First-principles data

## AlInSe₃TeZn in P1, #1
PET-OMAD-S (machine-learned potential) results
formation energy: -0.59 eV/atom

## Zr-Co-Ni compound Zr₈Co₂Ni in C2/m, #12
r²SCAN results
electrons per atom (filled shells, Zr 4d): 3.1
band centre from the Fermi level (filled shells, Zr 4d): -1.86 eV
electrons per atom (filled shells, Co 3d): 7.9
band centre from the Fermi level (filled shells, Co 3d): -2.05 eV
electrons per atom (filled shells, Ni 3d): 8.8
band centre from the Fermi level (filled shells, Ni 3d): -2.38 eV

## sodium selenide Na₂Se₃ in Pnma, #62, iodine on the selenium site (I_Se), site 4c at 0.02 0.25 0.65, in the growth that favours it most
r2SCAN with HSE06 band edges results
remark: further charges may be stable
formation energy with Fermi level in mid gap: 0.96 eV

## V-Ag compound V₃Ag₂ in Fmmm, #69
HSE results
volume: 15.0 Å³/atom

## Cs₂N₂Tb₆Te₇ in C2/m, #12
r2SCAN+rVV10 and r2SCAN results
electron Frohlich coupling: 1.61
electron polaron binding: 37 meV
electron polaron mass: 0.64 m_e
hole Frohlich coupling: 1.42
hole polaron binding: 33 meV
hole polaron mass: 0.47 m_e

## Ba2ZrS4 in I4/mmm, S migration by the interstitial mechanism, path: the easiest
r2SCAN+rVV10 on a learned potential's paths results
migration barrier: 0.46 eV

## orthorhombic GeS, p-type transport
PBEsol on HSE06 bands results
conductivity mass at 300 K (a): 0.58 m_e
conductivity mass at 300 K (b): 1.7 m_e
conductivity mass at 300 K (c): 1.3 m_e

## Ca-La-Ag compound CaLa₄Ag₅ in P4/mmm, #123
r²SCAN results
interband ε2 (3 eV): 7.0
interband ε2 (5 eV): 5.2